r²SCAN+U gives triclinic W2AlCoO8 in P-1 an electron DOS mass mde of 8.5 m0, a Nc at 300 K of 6.2e+20 cm^-3, an energy offset of the next same-spin conduction band of 0.06 eV, a hole effective mass of 11 m0, a m*_DOS,h of 8.1 m0 and a 300 K effective density of valence-band states NV of 5.7e+20 cm^-3.

DFT (r2SCAN) gives SrLaReN4 in P21/m an electron DOS mass mde of 2.3 m0, a Nc at 300 K of 8.7e+19 cm^-3, an energy distance from the lowest conduction band to the next of 0.26 eV, a hole effective mass of 7.8 m0, a m*_DOS,h of 9.9 m0 and a 300 K effective density of valence-band states NV of 7.9e+20 cm^-3.